Calculated properties

We ran r2SCAN+U on Lu2Co(SO4)2(TeO3)2 (space group P-1, no. 2) (calculated at 600 K) and found that its cubic forces at classical thermal displacements percent of harmonic is 19, its four phonon percent of heat carrying phonons scattering is 25 and its tunnelling percent of conductivity is 33.
When ZnB2O4 (space group C2/c) (at 300 K) is calculated with DFT-r2SCAN, the cubic forces at classical thermal displacements percent of harmonic is 11, the four phonon percent of heat carrying phonons scattering is 15 and the tunnelling percent of conductivity is 6.
We ran DFT-r2SCAN on BaMgP2O7 (space group P2_1/c, no. 14) (calculated at 300 K) and found that its cubic forces at classical thermal displacements percent of harmonic is 14.
We ran DFT-r2SCAN on LaFeAsO (space group P4/nmm, no. 129) (calculated at 600 K) and found that its cubic forces at classical thermal displacements percent of harmonic is 24, its four phonon percent of heat carrying phonons scattering is 21 and its tunnelling percent of conductivity is 2.
When CuMn2InSe4 (space group I-42m, no. 121) (calculated at 300 K) is calculated with r2SCAN+rVV10, the cubic forces at classical thermal displacements percent of harmonic is 23, the four phonon percent of heat carrying phonons scattering is 21 and the tunnelling percent of conductivity is 2.
We ran DFT-r2SCAN on clinosafflorite (CoAs2) (calculated at 600 K) and found that its cubic forces at classical thermal displacements percent of harmonic is 18, its four phonon percent of heat carrying phonons scattering is 9 and its tunnelling percent of conductivity is 2.
When LaPO4 (space group Cmcm, no. 63) (calculated at 300 K) is calculated with DFT-r2SCAN, the cubic forces at classical thermal displacements percent of harmonic is 13, the four phonon percent of heat carrying phonons scattering is 10 and the tunnelling percent of conductivity is 2.
We ran DFT-r2SCAN on vuagnatite (CaAlSiO4(OH)) (calculated at 300 K) and found that its cubic forces at classical thermal displacements percent of harmonic is 13, its four phonon percent of heat carrying phonons scattering is 4 and its tunnelling percent of conductivity is 7.
We ran r2SCAN+rVV10 on demicheleite-(Br) (BiSBr) (calculated at 300 K) and found that its cubic forces at classical thermal displacements percent of harmonic is 17, its four phonon percent of heat carrying phonons scattering is 12 and its tunnelling percent of conductivity is 8.
We ran DFT-r2SCAN on GaAlF6 (space group R-3, no. 148) (calculated at 300 K) and found that its cubic forces at classical thermal displacements percent of harmonic is 16, its four phonon percent of heat carrying phonons scattering is 6 and its tunnelling percent of conductivity is 3.
When BaCuScTe2Se (space group Cmcm, no. 63) (calculated at 300 K) is calculated with r2SCAN+rVV10, the cubic forces at classical thermal displacements percent of harmonic is 21, the four phonon percent of heat carrying phonons scattering is 10 and the tunnelling percent of conductivity is 8.
When YRhF6 (space group R-3, no. 148) (calculated at 600 K) is calculated with DFT-r2SCAN, the cubic forces at classical thermal displacements percent of harmonic is 26, the four phonon percent of heat carrying phonons scattering is 26 and the tunnelling percent of conductivity is 29.